DFT results

Hf$_2$(CN$_2$)N$_2$ (P-3m1, #164), element: N, hole: whole | r2SCAN, with a whole hole | first inflection point of the N K-edge with a full core hole: 399.5 eV | energy of the first absorption maximum at the nitrogen K edge in the full-core-hole (FCH) approximation: 399.9 eV | σ$_{abs}$ at the first N K-edge XAS peak (FCH): 2.112 Mb | N K-edge XAS energy at maximum intensity, E$_{max}$ (FCH): 399.9 eV